elpasolite Cs2NaYBr6 was studied in r²SCAN+rVV10, where its total magnetic moment equals 0.00 μB/formula unit.
Within DFT (PBE), L10 NiMn (remark: other calculations of this phase find no net moment) is found to have a magnetic moment of 4.39 μB per formula unit.
Within DFT (r2SCAN), cubic CaAg6O8 (Fm-3m, No. 225) is found to have a magnetic moment of 0.00 μB per formula unit.
Ta2Co2GeSi (P21/m) was studied in DFT (r2SCAN), where its magnetic moment per formula unit equals 0.00 μB.
rhombohedral LaCuF6 (R-3m, No. 166) was studied in LDA+U (remark: other calculations of this phase find no net moment), where its magnetic moment per formula unit equals 2.0 μB.
Within DFT (PBEsol), Rh2Cu (Pmmn) is found to have a total magnetic moment of 0.00 μB/formula unit.
Within DFT (r2SCAN), monoclinic Ba2CuPdO4 (P2_1/m, No. 11) is found to have a total magnetic moment per formula unit of 0.00 μB.
ZnGeAs2 (Pna21) was studied in hybrid DFT (HSE06), where its total magnetic moment equals 0.00 μB/formula unit.
Within DFT (r2SCAN), ScBeC (P-6m2) is found to have a magnetic moment of 0.00 μB per formula unit.
Within DFT (r2SCAN), cubic Ti2PdAg (Fm-3m, No. 225) (remark: another spin order may be lower) is found to have a net moment of 2.52 μB/formula unit.
orthorhombic FePt2Ni (Pmmm, No. 47) was studied in DFT (PBEsol), where its net moment per formula unit equals 4.08 μB.
Within rVV10, CoCr2O4 spinel is found to have a net magnetic moment of 0.00 μB/formula unit.
TaMn (R-3m) was studied in DFT (r2SCAN), where its total spin moment equals 0.00 μB/formula unit.
tetragonal FeNiAu2 (P4mm, No. 99) was studied in optPBE-vdW, where its total magnetic moment per formula unit equals 3.54 μB.
cubic SrRuO3 (Pm-3m) was studied in DFT (r2SCAN), where its net moment equals 2.26 μB/formula unit.
GeSe (Cmc21) was studied in r²SCAN+rVV10, where its total spin moment per formula unit equals 0.00 μB.
tetragonal FeCo5 (P4/mmm, No. 123) was studied in PBEsol+SOC, where its total magnetic moment equals 10.45 μB per formula unit.
Bi7Ti4NbO21 (C2) was studied in r²SCAN+rVV10, where its total spin moment per formula unit equals 0.00 μB.
Within r²SCAN+rVV10, W9S17 (C2/m) is found to have a net magnetic moment of 0.00 μB per formula unit.
Within r²SCAN+U, tetragonal Sr3FeMoO7 (I4mm, No. 107) is found to have a net magnetic moment of 0.00 μB/formula unit.
Within DFT (r2SCAN), monoclinic K2Na5 (C2/c, No. 15) is found to have a M_tot per f.u. of 0.00 μ_B.
Within DFT (r2SCAN), orthorhombic Rb3Ge4 (Immm, No. 71) is found to have a net magnetic moment of 0.00 μB/formula unit.
Within hybrid DFT (HSE06), rhombohedral Na2InRhCl6 (R3, No. 146) (remark: another spin order may be lower) is found to have a magnetic moment of 2.0 μB per formula unit.
rhombohedral SnTe (R3m, No. 160) was studied in r²SCAN+rVV10, where its total spin moment per formula unit equals 0.00 μB.
trigonal Ge3Te2Se (P3m1, No. 156) was studied in r²SCAN+rVV10, where its magnetic moment equals 0.00 μB per formula unit.
Within DFT (r2SCAN), PoO2 (Fm-3m) is found to have a net moment per formula unit of 0.00 μB.
Cs2PuBr3Cl3 (P1) was studied in TM (remark: another spin order may be lower), where its net moment per formula unit equals 4.00 μB.
Within vdW-DF3-opt2, Ta2NbMoTe8 (Imm2) is found to have a total magnetic moment of 0.00 μB per formula unit.
tetragonal Ag2Cu2O3 (I4_1/amd, No. 141) was studied in r²SCAN+rVV10, where its total magnetic moment equals 0.00 μB per formula unit.
monoclinic Sr2Cr3NiAs4 (C2/m, No. 12) was studied in DFT (r2SCAN), where its total spin moment equals 0.00 μB per formula unit.
tetragonal UNi2B2C (I4/mmm, No. 139) was studied in DFT (r2SCAN), where its net magnetic moment equals 0.00 μB per formula unit.
Within DFT (r2SCAN), monoclinic OsTe2Br12 (C2/m, No. 12) (remark: another spin order may be lower) is found to have a magnetic moment per formula unit of 2.00 μB.